Simulation summary

Calculations on Rb4Bi3SbSe8 (R-3m, rhombohedral) with r2SCAN+rVV10 yield a unit cell volume (hexagonal axes) of 1503 Å³ and a number of atoms in the cell of 48. Calculations on Ti3Ni2Ga (P4/mmm) with HSE06 hybrid DFT yield a volume of the conventional unit cell (6 atoms) of 84.91 Å³. With PET-MAD-S 1.6 (machine-learned potential), we obtain for AlBN2 (Cm, monoclinic) a conventional cell volume (16 atoms) of 138.9 Å³ and a volume per atom of 8.679 Å³. With DFT (PBE), we obtain for scandium manganese silicide (ScMn2Si2) (Pbcm, orthorhombic) a conventional cell volume (Z = 4) of 275.4 Å³. With r2SCAN meta-GGA, we obtain for thallium lanthanum oxide (TlLaO3) (P63cm, hexagonal) a conventional cell volume (30 atoms) of 498.0 Å³. With r2SCAN meta-GGA, we obtain for copper germanide (Cu9Ge) (C2, monoclinic) a volume of the unit cell (Z = 2) of 235.6 Å³. With HSE06 hybrid DFT, we obtain for NbCo3B2 (P6/mmm) a unit-cell volume of 57.33 Å³ and a number of atoms in the cell of 6. With r2SCAN meta-GGA, we obtain for Ca2Au2CoNiP4 (C222, orthorhombic) a unit cell volume of 330.0 Å³, a number of atoms in the cell of 20 and a volume per atom of 16.50 Å³. Calculations on ordered InP0.8Sb0.2 (I-4, tetragonal) with r2SCAN meta-GGA yield a volume of the conventional unit cell (20 atoms) of 548.1 Å³ and a volume per atom of 27.41 Å³. Calculations on PtGaO2 (R-3m) with r2SCAN meta-GGA yield a volume of the unit cell (hexagonal axes, Z = 3) of 134.4 Å³. With DFT (PBEsol), we obtain for HfTi3Si4 (Pmmm) a unit-cell volume of 118.9 Å³ and a number of formula units Z of 1. Calculations on Ti3V (Cmcm) with DFT (PBEsol) yield a volume of the unit cell of 251.3 Å³ and a number of formula units Z of 4. With r2SCAN+U, we obtain for barium cobalt rhenium oxide (Ba4CoRe2O12) (R-3m, rhombohedral) a conventional cell volume (hexagonal axes) of 786.6 Å³ and a number of atoms in the cell of 57. With PET-OMat-S (machine-learned potential), we obtain for nickel monosilicide (P63/mmc, hexagonal) a unit cell volume (4 atoms) of 51.25 Å³. Calculations on MgMnSTe (Pmc21, orthorhombic) with DFT (PBEsol) yield a unit-cell volume (Z = 2) of 209.7 Å³. Calculations on CoNiCuAl3 intermetallic (Amm2, orthorhombic) with PET-OMat-S (machine-learned potential) yield a volume of the conventional unit cell of 147.1 Å³ and a number of atoms in the cell of 12. Calculations on europium copper scandium sulfide (EuCuScS3) (P21/m, monoclinic) with r2SCAN meta-GGA yield a cell volume V (Z = 2) of 242.2 Å³. Calculations on HgTe (P63/mmc) with r2SCAN+D4 yield a unit-cell volume of 113.1 Å³, a number of formula units Z of 2 and a volume per atom of 28.28 Å³. With PET-OMAD-S (machine-learned potential), we obtain for ditantalum pentoxide (C2/m, monoclinic) a volume of the conventional unit cell (14 atoms) of 253.7 Å³. With r2SCAN meta-GGA, we obtain for LaLuAsBi (R3m) a cell volume V (hexagonal axes) of 354.5 Å³, a number of formula units Z of 3 and a volume per atom of 29.54 Å³. With MACE-MPA-0 (machine-learned potential), we obtain for Ga3Al2P2Sb3 (I-4m2, tetragonal) a volume of the conventional unit cell (20 atoms) of 515.5 Å³. Calculations on Gd2NiAs2 (P63/mmc) with DFT (PBEsol) yield a volume of the conventional unit cell (Z = 2) of 204.9 Å³ and a volume per atom of 20.49 Å³. With r2SCAN meta-GGA, we obtain for Mg3In2Sn intermetallic (Cmmm, orthorhombic) a cell volume (12 atoms) of 280.0 Å³ and a volume per atom of 23.33 Å³. With HSE06 hybrid DFT, we obtain for BaAg4Zn intermetallic (P-6m2, hexagonal) a cell volume (6 atoms) of 137.5 Å³.